When C$_8$H$_4$O$_4$Sn (C2, No. 5) is calculated with r²SCAN+rVV10 and r²SCAN, the largest longitudinal component of the piezoelectric stress tensor in any direction is 0.22 C/m2, the largest longitudinal piezoelectric charge coefficient is 12.1 pC/N, the largest longitudinal open-circuit electric field per unit uniaxial stress is 239 mV m/N, the max. coupling kt² is 2.8 %, the maximum thickness-shear-mode (TSM) coupling coefficient k² is 3.9 % and the maximum effective transverse piezoelectric coefficient e$_{31}$,f is 0.19 C/m2. When K2Te2 (P-62m) is calculated with r²SCAN+rVV10 and r²SCAN, the largest longitudinal component of the piezoelectric stress tensor in any direction is 0.02 C/m2, the largest longitudinal piezoelectric charge coefficient is 1.4 pC/N, the max. piezo charge constant d (shear mode) is 2.8 pC/N, the magnitude of the hydrostatic piezoelectric coefficient d$_h$ is 0.0 pC/N, the largest longitudinal open-circuit electric field per unit uniaxial stress is 32.6 mV m/N and the max. coupling kt² is 0.0 %.